Calculated properties

D019 GaFe3 by DFT (PBEsol) => magnetic moment per formula unit 6.3 μB